Calculated properties

[r²SCAN] Ca2ScTaO6 (space group P21/m): formation energy relative to the convex hull = 23 meV per atom, E_coh per atom = 6.80 eV per atom, mass density = 5.46 g/cc, DFT+SOC formation energy = -3.477 eV per atom
[r2SCAN+rVV10] CdKSbTe3 (space group P21/m, No. 11): formation energy relative to the convex hull = 6 meV per atom, E_coh per atom = 2.67 eV per atom, mass density = 5.15 g/cc, DFT+SOC formation energy = -0.565 eV per atom
[r2SCAN+rVV10] ScFrS2 (space group R-3m, No. 166): formation energy relative to the convex hull = 0.0 meV per atom, mass density = 5.24 g/cc, DFT+SOC formation energy = -1.955 eV per atom
[r2SCAN+rVV10] FeS6F2 (space group P-1, No. 2): formation energy relative to the convex hull = 212 meV per atom, E_coh per atom = 3.43 eV per atom, mass density = 2.86 g/cc